Y2Te3 (Fddd) / r2SCAN shifted to the HSE06 gap + SOC / refractive index n along [100] at λ = 589 nm: 3.85 / real part of the refractive index for E ∥ b at 589 nm: 3.82 / refractive index n in the crystallographic c direction at λ = 589 nm: 3.83
HgLi2Rb3F9 (P-3m1) / r2SCAN shifted to the HSE06 gap / n(E ⊥ c) at 589 nm: 2.18 / refractive index n in the crystallographic c direction at λ = 589 nm: 2.39
Ga2TeSe2 (Cc) / r2SCAN+rVV10 shifted to the HSE06 gap / refractive index n along [100] at λ = 589 nm: 3.04 / n(589 nm, E ⊥ ab): 3.17 / real part of the refractive index for E ∥ b at 589 nm: 3.20
double perovskite UCaSr2O6 / r2SCAN shifted to the HSE06 gap / refractive index (589 nm, 17° from c): 1.94 / real part of the refractive index for E ∥ b at 589 nm: 1.95 / index of refraction at 589 nm along a principal axis tilted 18° from a: 1.96
KZnPdCl6 (C2) / r2SCAN+rVV10 shifted to the HSE06 gap / real part of the refractive index for E ∥ b at 589 nm: 1.95 / index of refraction at 589 nm along a principal axis tilted 25° from a: 1.96 / refractive index (589 nm, 22° from c): 2.10
Sn2MnBr6 (C2/m) / r2SCAN+U+rVV10 shifted to the HSE06 gap / refractive index (589 nm, 33° from c): 2.34 / real part of the refractive index for E ∥ b at 589 nm: 2.41 / index of refraction at 589 nm along a principal axis tilted 31° from a: 2.42
VHfSc2O6 (R3) / r2SCAN+U shifted to the HSE06 gap / n(E ⊥ c) at 589 nm: 2.23 / refractive index n in the crystallographic c direction at λ = 589 nm: 2.16
monoclinic ScBiO3 / r2SCAN shifted to the HSE06 gap / real part of the refractive index for E ∥ b at 589 nm: 2.30 / refractive index (589 nm, 33° from c): 2.34 / index of refraction at 589 nm along a principal axis tilted 52° from a: 2.37